First-principles data

| Formula | Symmetry | Case | Functional | Result |
|---|---|---|---|---|
| CsCl-type MgPd | - | - | optB88-vdW | DOS within ~0.2 eV of E_F 0.424 states/eV per atom |
| VCrS₄ | #17 | superlattice with 2/2 periodicity | DFT (PBE) | theoretical density 2.544 g/cc; average nearest-neighbor distance 2.186 Å; lattice parameter a 5.563 Å; unit-cell parameter b 9.770 Å; c 5.552 Å; average distance from Cr to its 4 nearest neighbors 2.193 Å |
| SrSi₂ | #141 | same cell size and shape as LaSi₂ | PW91 | DOS within ~0.2 eV of E_F 0.261 states/eV per atom |
| Cu₂Pd₄ThO₈ | #139 | - | r2SCAN meta-GGA | formation energy -1.30 eV atom⁻¹ |